Calculated properties

Na$_2$HgSiSe$_4$ (I$\bar{4}$2m, No. 121)
functional: HSE06 hybrid DFT
conventional cell volume (16 atoms): 390.7 Å³